{"compound": "hexagonal GaRuU", "space_group": "No. 189", "method": "r²SCAN", "real permittivity ε′ at 633 nm": 3.9, "dielectric loss factor ε″ at 633 nm wavelength": 27}